First-principles data

When RbCaF3 (space group Pm-3m) is calculated with G0W0 with the Bethe-Salpeter equation (from r2SCAN) (remark: estimated for the indirect exciton, with the direct one at 9.91 eV), the computed optical band gap (G0W0-BSE) is 9.78 eV. Experiment gives RbCaF3 (Pm-3m) a band gap of 10.8 eV (perovskite, impurity luminescence excitation spectrum).